formula; symmetry; functional; result
tetragonal Ir7Ta; P4/mmm; DFT-r2SCAN; net magnetization 0.00 μB per atom
tetragonal BrCdCl2Rb; P4/mmm; r²SCAN+rVV10; "in-plane electron effective mass m*ab 0.27 mₑ; conduction-band effective mass along c 0.23 mₑ"